DFT results

r2SCAN gives hafnium rhodium silicide (HfRhSi₂) in Pnma, no. 62 a volume-normalised absorption cross-section of a small spherical particle in water over 400–700 nm of 8.0 μm²/μm³ and a volume-normalised absorption cross-section of a small spherical particle in water over 700–1350 nm of 4.4 μm²/μm³.
r2SCAN gives the Y-Rh-Al compound Y₆Rh₂Al in Immm, no. 71 a volume-normalised absorption cross-section of a small spherical particle in water over 400–700 nm of 18 μm²/μm³ and a volume-normalised absorption cross-section of a small spherical particle in water over 700–1350 nm of 5.2 μm²/μm³.
r2SCAN gives Pd8In2Ge in Immm a volume-normalised absorption cross-section of a small spherical particle in water over 400–700 nm of 22 μm²/μm³ and a volume-normalised absorption cross-section of a small spherical particle in water over 700–1350 nm of 5.0 μm²/μm³.
r2SCAN predicts that Li2ScSbO in P4/mmm has a volume-normalised absorption cross-section of a small spherical particle in water over 400–700 nm of 11 μm²/μm³ and a volume-normalised absorption cross-section of a small spherical particle in water over 700–1350 nm of 3.7 μm²/μm³.
r2SCAN predicts that Ce3AlC in Pm-3m has a volume-normalised absorption cross-section of a small spherical particle in water over 400–700 nm of 18 μm²/μm³ and a volume-normalised absorption cross-section of a small spherical particle in water over 700–1350 nm of 5.1 μm²/μm³.
r2SCAN predicts that Hf2ZrIn in P4/mmm has a volume-normalised absorption cross-section of a small spherical particle in water over 400–700 nm of 16 μm²/μm³ and a volume-normalised absorption cross-section of a small spherical particle in water over 700–1350 nm of 4.1 μm²/μm³.
r2SCAN predicts that the Sr-Au-Al compound Sr₂Au₃Al in Fmmm, no. 69 has a volume-normalised absorption cross-section of a small spherical particle in water over 400–700 nm of 32 μm²/μm³ and a volume-normalised absorption cross-section of a small spherical particle in water over 700–1350 nm of 9.5 μm²/μm³.
r2SCAN gives the Ti-Cr-Pd compound Ti₂CrPd in P4/mmm, no. 123 a volume-normalised absorption cross-section of a small spherical particle in water over 400–700 nm of 11 μm²/μm³ and a volume-normalised absorption cross-section of a small spherical particle in water over 700–1350 nm of 4.6 μm²/μm³.
r2SCAN+rVV10 predicts that In3Te in R-3m has a volume-normalised absorption cross-section of a small spherical particle in water over 400–700 nm of 11 μm²/μm³ and a volume-normalised absorption cross-section of a small spherical particle in water over 700–1350 nm of 3.6 μm²/μm³.
r2SCAN gives yttrium scandium arsenide (YSc₄As₅) in Immm, no. 71 a volume-normalised absorption cross-section of a small spherical particle in water over 400–700 nm of 12 μm²/μm³ and a volume-normalised absorption cross-section of a small spherical particle in water over 700–1350 nm of 3.7 μm²/μm³.
r2SCAN gives titanium copper phosphide (Ti₆CuP₂) in P-62m, no. 189 a volume-normalised absorption cross-section of a small spherical particle in water over 400–700 nm of 14 μm²/μm³ and a volume-normalised absorption cross-section of a small spherical particle in water over 700–1350 nm of 4.3 μm²/μm³.
r2SCAN gives palladium aluminum silicide (Pd₅AlSi) in P4/mmm, no. 123 a volume-normalised absorption cross-section of a small spherical particle in water over 400–700 nm of 15 μm²/μm³ and a volume-normalised absorption cross-section of a small spherical particle in water over 700–1350 nm of 4.8 μm²/μm³.
r2SCAN gives scandium titanium tin nitride (Sc₂TiSnN) in P4/mmm, no. 123 a volume-normalised absorption cross-section of a small spherical particle in water over 400–700 nm of 16 μm²/μm³ and a volume-normalised absorption cross-section of a small spherical particle in water over 700–1350 nm of 6.4 μm²/μm³.
r2SCAN gives the Zr-Nb-Ir compound Zr₂NbIr in P4/mmm, no. 123 a volume-normalised absorption cross-section of a small spherical particle in water over 400–700 nm of 13 μm²/μm³ and a volume-normalised absorption cross-section of a small spherical particle in water over 700–1350 nm of 3.9 μm²/μm³.
r2SCAN gives the La-Rh-Al compound LaRh₂Al₉ in P6/mmm, no. 191 a volume-normalised absorption cross-section of a small spherical particle in water over 400–700 nm of 11 μm²/μm³ and a volume-normalised absorption cross-section of a small spherical particle in water over 700–1350 nm of 2.7 μm²/μm³.
r2SCAN gives La3Zn2Ga3 in Cmcm a volume-normalised absorption cross-section of a small spherical particle in water over 400–700 nm of 14 μm²/μm³ and a volume-normalised absorption cross-section of a small spherical particle in water over 700–1350 nm of 4.2 μm²/μm³.